DFT (r2SCAN) run on Na3CuTa4O12 (R3) finished: cell volume V (hexagonal axes) = 693.6 Å³, number of atoms in the cell = 60
PET-OMat-S (machine-learned potential) run on Ba2NiI (P2_1/m) finished: volume of the conventional unit cell (Z = 2) = 318.5 Å³